Calculated properties

At the DFT (r2SCAN) level, YHfNi (P4/nmm) shows an elastic tensor component C11 of 143 GPa, an elastic tensor component C12 of 62.4 GPa, an elastic tensor component C13 of 65.7 GPa, an elastic tensor component C33 of 145 GPa, an elastic tensor component C44 of 29.8 GPa and an elastic tensor component C66 of 43.8 GPa. At the r2SCAN+rVV10 level, KNaVSe3 (No. 15) shows a 300 K effective density of valence-band states N_V of 3.4e+19 cm⁻³, an energy offset ΔE to the next same-spin valence band of 0.21 eV and a splitting between the highest spin-up and highest spin-down valence states of 0.12 eV. At the DFT (r2SCAN) level, a (211)-oriented ReAl12 surface (No. 204) (half a plane of Al termination above Al) shows an outward shift δz of outer Al atoms with respect to mid-slab of -0.22 Å. At the hybrid DFT (HSE06) level, AcMnIO6 (No. 149) shows a calculated minimum direct band gap of 2.47 eV and a calculated fundamental gap including spin–orbit effects of 2.43 eV. At the DFT (r2SCAN) level, Ra2Ga2O5 (No. 61) shows a ΔH_f of -2.44 eV/atom. At the r2SCAN+rVV10 level, Hg3Cd5As4Br4 (P2/m) shows a ΔH_f of -0.43 eV/atom. At the r2SCAN+rVV10 with HSE06 band edges level, cubic CaO(100)/rhombohedral RbLuO2(0001) shows a barrier height for holes going from the film to the substrate of -3.03 eV and a barrier height for electrons going from the substrate to the film of -2.89 eV. According to r2SCAN+rVV10, Ba2CeCu2Te5 (No. 12) has a net magnetic moment μ of 0.00 μB/atom. According to r2SCAN+U+rVV10, CsCoCl3 (No. 194) has a hole eff. mass (ab plane) of 4.0 m0 and a m*_h,∥c of 2.2 m0. At the DFT (r2SCAN) level, YNbB3 (P21/m) shows a real dielectric function ε_1(633 nm) of 1.6 and an ε_2 at 633 nm of 20. According to DFT (r2SCAN), BaCa2Au3 (No. 65) has a minimum calcium–gold bond distance d_min of 3.03 Å and a minimum barium–gold bond distance d_min of 3.25 Å. At the DFT (r2SCAN) level, Sn-119 Moessbauer spectrometry of Ca2Sn3O8 (No. 12) shows an average isomer shift relative to CaSnO3 or SnO2 of 0.22 mm/s.